Simulation summary

formula & space group & method & theoretical band gap [eV] \\
\hline
Sr2YCoO5 & P21 & r2SCAN+U & 1.85 \\